DFT results

Formula	Symmetry	Functional	Result
In3PtPdTi3	P-6	r2SCAN meta-GGA	Ti 3d projected DOS at the Fermi level (states/eV per Ti atom) 0.65; Pd 4d projected DOS at the Fermi level (states/eV per Pd atom) 0.21; Pt 5d projected DOS at the Fermi level (states/eV per Pt atom) 0.24; In 5s projected DOS at the Fermi level (states/eV per In atom) 0.029; In 5p projected DOS at the Fermi level (states/eV per In atom) 0.11
Tl3K2CsF6	C2/m	r2SCAN meta-GGA	hole effective mass along the b axis 1.6 m_0; c-axis hole effective mass 4.4 m_0